First-principles data

Formula & Space group & System & Theory & Remark & Result \\
\hline
hexagonal LaCu₂(101̄0) on a tetragonal AgYTe₂(100) substrate, fit 4 & - & - & r2SCAN+rVV10 & this method failed a lab check: work of separation & work of separation per unit area 1.58 J m-2 \\
CuS₂O₅ & C2/c, #15 & - & r2SCAN+rVV10 & - & absolute value of the nuclear quadrupole coupling constant of sulfur 37.0 MHz; highest pure quadrupole resonance frequency of sulfur 19.1 MHz \\
minium (Pb₃O₄) & - & - & r2SCAN shifted to the HSE06 gap & - & theoretical absorption onset energy minus bandgap 0.09 eV; photon energy at which the direct absorption coefficient reaches 10 μm⁻¹ 3.69 eV; linear absorption coefficient (direct transitions, 589 nm) 0.00 per μm; limiting efficiency of a 0.5-micrometre-thick solar cell based on the direct absorption spectrum 17.5 % \\
Ba3Fe3Si2TaO14 & P321 & neutral Fe interstitial, 46-atom cell, from the pure elements & HSE06 & not the ground state; doubtful: it includes the strain energy of another functional's geometry & formation energy 1.16 eV \\
CdZnTe₂ & P3m1, #156 & - & r2SCAN+D4 & - & V/N 31.5 A^3/atom \\
Ta₂FeB₂ & Immm, #71 & - & r²SCAN & - & magnetic moment 0.41 Bohr magnetons per atom \\
Ti2Fe2Os2AlSb & P-4m2 & (111) surface, no spin & r²SCAN & - & γ_surf 2.73 J m-2 \\
Fm-3m KF(100) on P4/mmm K2PtCl4(111) & - & - & r2SCAN+rVV10 with HSE06 band edges & - & hole barrier from KF into K₂PtCl₄ -2.35 eV; electron barrier from K₂PtCl₄ into KF 2.98 eV \\
Ba₂Mg₆AgGa & R3̄m, #166 & - & r²SCAN & - & interband imaginary permittivity ε″ at 3 eV 7.8; interband imaginary permittivity ε″ at 5 eV 2.2 \\
GeAs₂ & Pbam, #55 & - & r2SCAN+rVV10 and r2SCAN & - & band center of the strongest IR absorption 262 cm⁻¹; integrated intensity of the strongest infrared absorption band 71.1 km/mol; IR intensity summed over all modes 164 km/mol; max. polar LO freq. 300 cm⁻¹ \\
ZrTi₂Se₆ & P3̄1m, #162 & - & r2SCAN+rVV10 & - & density ρ 5.23 g/cm³; cohesion energy 4.94 eV atom⁻¹; electronic density of states at the Fermi level N(EF) 0.05 per eV per atom \\
CaLaSe₂ & I4₁/amd, #141 & - & r2SCAN+rVV10 & - & interband imaginary permittivity ε″ at 0.5 eV 1.4; interband imaginary permittivity ε″ at 0.75 eV 14; interband imaginary permittivity ε″ at 1 eV 4.0; interband imaginary permittivity ε″ at 1.25 eV 1.6; interband imaginary permittivity ε″ at 1.5 eV 1.1; interband imaginary permittivity ε″ at 2 eV 2.6 \\